rocksalt SrS, under uniaxial strain of +2.4% in the [111] direction | DFT-LDA | hole mass (harmonic mean over directions): 0.495 m_e | energy relative to the unstrained cell: 3.302 meV/atom | uniaxial stress, positive in tension: 1.748 GPa
Al$_{3}$As$_{2}$Sb [I$\bar{4}$m2] | DFT (PBEsol) | hole mass (harmonic mean over directions): 0.207 m_e | shear modulus (Hill average): 34.93 GPa | Young's modulus (Hill average): 88.86 GPa | elastic constant C11: 119.0 GPa | elastic constant C12: 27.54 GPa
AlInPAs [R3m] | GLLB-SC | hole mass (harmonic mean over directions): 0.233 m_e
zincblende BN, -1% (001) biaxial strain | non-SCC DFTB (tight binding) | hole mass (harmonic mean over directions): 0.631 m_e | energy relative to the unstrained cell: 2.837 meV/atom | mean in-plane stress, positive in tension: -7.320 GPa
YScGa$_{2}$N$_{4}$ [P4mm] | mBJ (remark: doubtful) | hole mass (harmonic mean over directions): 0.767 m_e
In2GaAlS6 [P-6m2] | DFT (PBEsol) | hole mass (harmonic mean over directions): 0.799 m_e
ScBiAl$_{2}$O$_{6}$ [P4/mmm] | r2SCAN meta-GGA (remark: doubtful) | hole mass (harmonic mean over directions): 0.970 m_e
AgScS$_{2}$ [R$\bar{3}$m] | PW91 | hole mass (harmonic mean over directions): 0.319 m_e
RbLuTe$_{2}$ [R$\bar{3}$m] | DFT-LDA | hole mass (harmonic mean over directions): 0.279 m_e
KAs$_{4}$O$_{6}$Br [P6/mmm], using the KAs$_{4}$O$_{6}$Cl cell parameters | MS2 | hole mass (harmonic mean over directions): 1.080 m_e
Li$_{2}$Se [Fm$\bar{3}$m], using the Li$_{2}$S cell parameters | DFT (PBEsol) | hole mass (harmonic mean over directions): 0.511 m_e
B$_{2}$PSb [R3m] | DFT (PBEsol) (remark: doubtful: the gap is so narrow that the bands may be inverted) | hole mass (harmonic mean over directions): 0.253 m_e
CSi$_{2}$O$_{6}$ [C222] | DFT (PBEsol) (remark: doubtful) | hole mass (harmonic mean over directions): 2.422 m_e
AlBN2 [P-4m2], +1.5% shear strain between [001] and [100] | TPSS (remark: doubtful) | hole mass (harmonic mean over directions): 0.899 m_e
Sc$_{2}$TaNbO$_{8}$ [Cmmm], m/n superlattice, m = 2, n = 2 | DFT (PBE) | hole mass (harmonic mean over directions): 2.215 m_e
CsK3Br4 [Pm-3m] | PBE+D3 (remark: doubtful) | hole mass (harmonic mean over directions): 1.134 m_e
BeZnS$_{2}$ [P$\bar{4}$m2], under uniaxial strain of -3.6% in the [100] direction | r2SCAN meta-GGA | hole mass (harmonic mean over directions): 0.460 m_e
Sn$_{3}$SiC$_{4}$ [P$\bar{4}$3m] | DFT (PBEsol) | hole mass (harmonic mean over directions): 0.499 m_e | shear modulus (Hill average): 101.9 GPa | Young's modulus (Hill average): 250.5 GPa | highest zone-centre vibration of the computed cell: 691.3 cm⁻¹ | energy of mixing from SiC and SnC in the F-43m structure: 61.16 meV/atom | Poisson's ratio (Hill average): 0.229
BeZn$_{2}$S$_{3}$ [P3m1] | DFT (PBEsol) | hole mass (harmonic mean over directions): 0.429 m_e | shear modulus (Hill average): 40.15 GPa | Young's modulus (Hill average): 103.8 GPa | elastic constant C11: 140.5 GPa | elastic constant C12: 55.35 GPa
HfZr3O8 [Pmm2], +4.5% shear strain between [100] and [010] | DFT (PBE) (remark: doubtful) | hole mass (harmonic mean over directions): 1.237 m_e
AlBP$_{2}$ [P3m1], +0.5% (11$\bar{2}$0) biaxial strain | DFT-LDA (remark: doubtful: the gap is so narrow that the bands may be inverted) | hole mass (harmonic mean over directions): 0.405 m_e
zincblende BP [F$\bar{4}$3m], under 6 GPa pressure | DFT-LDA | hole mass (harmonic mean over directions): 0.280 m_e
half-Heusler TiNiSi | DFT (PBEsol) | hole mass (harmonic mean over directions): 1.139 m_e | shear modulus (Hill average): 100.1 GPa | Young's modulus (Hill average): 251.2 GPa | elastic constant C11: 288.4 GPa | elastic constant C12: 111.5 GPa
Cs$_{2}$SnBr$_{6}$ [Fm$\bar{3}$m], using the Cs$_{2}$SnI$_{6}$ cell parameters | DFT (PBEsol) (remark: doubtful) | hole mass (harmonic mean over directions): 1.882 m_e | Poisson's ratio (Hill average): 0.287